Task: estimate the Boltzmann equation in r2SCAN+U, with Ag's mass set to 209 result for triclinic AgCu₄Ta₃O₁₂ [P-1, No. 2] (temperature: 300, mass of: Ag, mass: 209.0) (remark: without scattering by spins).
Answer: κph along b (300 K, Peierls–Boltzmann equation, r²SCAN+U, mass substitution on one element) 3.42 W m-1 K-1 and c-axis lattice thermal conductivity at 300 K from the Boltzmann transport equation in r2SCAN+U with the atomic mass of one element modified 2.79 W m-1 K-1